Computed values

Y(SeH)Se in No. 31 / r²SCAN / volume of the unit cell (Z = 2) 189.0 Å³ / volume per atom 23.63 Å³
La2CdS4 in No. 227 / r²SCAN / unit cell volume 1618 Å³ / number of formula units Z 8